First-principles data

When Ca₂Ru₂O₇ [Ima2, no. 46] is calculated with DFT-r2SCAN, the volume of the conventional unit cell (44 atoms) is 533.3 Å³.
When CaVO₃F [P-62c, no. 190] is calculated with DFT-r2SCAN, the volume of the conventional unit cell (36 atoms) is 462.2 Å³.
We ran DFT-PBEsol on V4Pt [R-3m] and found that its volume of the conventional unit cell (hexagonal axes, Z = 3) is 198.2 Å³ and its volume per atom is 13.21 Å³.
We ran DFT-r2SCAN on LaAuSi [Cmcm, no. 63] and found that its volume of the conventional unit cell is 281.0 Å³, its number of atoms in the cell is 12 and its volume per atom is 23.41 Å³.
When AgAuGeO2 [C2/c] is calculated with DFT-r2SCAN, the volume of the conventional unit cell (Z = 4) is 319.7 Å³ and the volume per atom is 15.99 Å³.
When BaLaCuF₇ [P1, no. 1] is calculated with DFT-r2SCAN, the volume of the conventional unit cell (20 atoms) is 289.2 Å³ and the volume per atom is 14.46 Å³.
When ReWSe₂Te₂ [P-6m2, no. 187] is calculated with rev-vdW-DF2, the volume of the conventional unit cell is 139.3 Å³ and the number of formula units Z is 1.
When AlBN₂ [P-3m1, no. 164] is calculated with rev-vdW-DF2, the volume of the conventional unit cell is 99.40 Å³ and the number of atoms in the cell is 8.
We ran vdW-DF2 on LiLa₂AuO₂Te₂ [P-4m2, no. 115] and found that its volume of the conventional unit cell is 192.1 Å³ and its number of atoms in the cell is 8.
We ran DFT-r2SCAN on MgCd₂Zn₃Se₆ [P3m1, no. 156] and found that its volume of the conventional unit cell is 303.8 Å³ and its number of formula units Z is 1.
We ran DFT-r2SCAN on Hf5Ti3C2N4 [P1] and found that its volume of the conventional unit cell is 176.9 Å³ and its number of formula units Z is 1.
We ran PET-OMat-S (machine-learned potential) on VPdS₂ [R-3m, no. 166] and found that its volume of the conventional unit cell (hexagonal axes) is 191.8 Å³ and its number of formula units Z is 3.